Calculated properties

With r²SCAN+rVV10, we obtain for Ba4SrLa3Te8 (space group R-3m) a N(E_F) with SOC of 0.43 per eV per atom.

Calculations on CsKAgI3 (space group P2_1/m) with r²SCAN+rVV10 yield an energy above the convex hull of 27 meV per atom, a cohesive energy E_c of 2.77 eV per atom, a density ρ of 4.19 g/cm3 and a formation energy with SOC of -1.219 eV per atom.